Formula & Symmetry & Theory & Remark & Magnetic moment per formula unit [μB] \\
\hline
KCuO2 (potassium cuprate(III)) & Pmmm & DFT (r2SCAN) & - & 0.00 \\
LiMnO2 & Pmmn & r2SCANh & - & 0.00 \\
C54 TiGe2 & Fddd & DFT (r2SCAN) & - & 0.00 \\
Ac1 Si3 Ti1 & P63/mmc & DFT (r2SCAN) & - & 0.00 \\
Fe1 H2 Ti1 & Pmma & DFT (PBE) & another spin order may be lower & 1.13 \\
C1 Co4 La1 & P6/mmm & DFT (PBE) & another spin order may be lower & 2.74 \\
As4 La3 Rh7 & C2/m & DFT (r2SCAN) & - & 0.00 \\
La2Be2O5 (BEL) & C2/c & DFT (r2SCAN) & - & 0.00 \\
hexagonal Mn5Si3 & - & rev-vdW-DF2 & - & 1.33 \\
SrGdO2Br & Cmcm & PBE+U & - & 0.00 \\
In1 Mg1 Rh1 & Fdd2 & DFT (r2SCAN) & - & 0.00 \\
Al1 Ga1 S3 & Cc & r2SCAN+rVV10 & - & 0.00 \\
Fe2 Ir1 & I4/mmm & DFT (r2SCAN) & - & 6.9 \\
LiMgMnF6 & C2/c & DFT (r2SCAN) & another spin order may be lower & 4.00 \\
Fe2 Ga1 Ni5 & Fmmm & DFT (r2SCAN) & - & 8.36 \\
AsF (arsenic monofluoride) & P1 & r2SCAN+rVV10 & - & 0.00 \\